DFT results

formula; space group; system; theory; GGA-RPBE atomic volume [Å3/atom]; E_form (GGA-RPBE) [eV per atom]; largest magnetic moment on any atom in GGA-RPBE [Bohr magnetons]
UMnSbN; No. 129; compare: mixture; RPBE; 18.75; -0.637; 3.31
Co7Ge; Im-3m; compare: mixture; RPBE; 11.66; 0.041; 1.83